Simulation summary

crystal, symmetry, method, hole mass (harmonic mean over directions) [m_e]
Li4CuBr5, R3m, AM05, 1.232